We ran r²SCAN on PrFe2Si2 (space group I4/mmm) and found that its cell volume (10 atoms) is 167.6 Å³ and its volume per atom is 16.76 Å³.
When Mg2Cd2SiGeO8 (space group Imm2) is calculated with MACE-MPA-0 (machine-learned potential), the cell volume is 319.2 Å³ and the number of atoms in the cell is 28.
We ran PBE0 on MgCd4S5 (space group R3m) and found that its cell volume (hexagonal axes, 30 atoms) is 746.0 Å³.
We ran r²SCAN on BeZn2Se2Te (space group P3m1) and found that its cell volume is 136.1 Å³ and its number of formula units Z is 1.
We ran MACE-MPA-0 (machine-learned potential) on vacancy-ordered double perovskite Rb2HfCl6 (space group Fm-3m) and found that its cell volume (Z = 4) is 1144 Å³.
When Sc2GeSe (space group R-3m) is calculated with r²SCAN, the cell volume (hexagonal axes, 12 atoms) is 250.8 Å³.
When SrHfTeO6 (space group P312) is calculated with LDA, the cell volume is 127.0 Å³ and the number of atoms in the cell is 9.
When SiSe2 (space group I-42d) is calculated with GGA-PBEsol, the cell volume is 304.5 Å³, the number of atoms in the cell is 12 and the volume per atom is 25.38 Å³.
When Mn3PtP (space group P-4m2) is calculated with GGA-PBEsol, the cell volume is 77.36 Å³ and the number of atoms in the cell is 5.
When NaPb2CrCl8 (space group P2/m) is calculated with r2SCAN+U+rVV10, the cell volume is 321.5 Å³ and the number of atoms in the cell is 12.
We ran r2SCAN+rVV10 on LiNbO3-type ZnGeO3 (space group R3c) and found that its cell volume (hexagonal axes, 30 atoms) is 282.3 Å³.
We ran LDA on FeAg3 (space group Pm-3m) (remark: not the ground state) and found that its cell volume is 60.29 Å³, its number of formula units Z is 1 and its volume per atom is 15.07 Å³.
When VNiP (space group Pnma) is calculated with r²SCAN, the cell volume is 139.9 Å³ and the number of atoms in the cell is 12.
When U2Ir2Tl (space group P4/mbm) is calculated with r²SCAN (remark: doubtful), the cell volume (Z = 2) is 214.4 Å³.
When Fe2Pt3Pd3 (space group P4mm) is calculated with EAM (force field), the cell volume (8 atoms) is 111.1 Å³.
We ran HSE on Sn2SiSe3S (space group Cc) and found that its cell volume (28 atoms) is 824.9 Å³.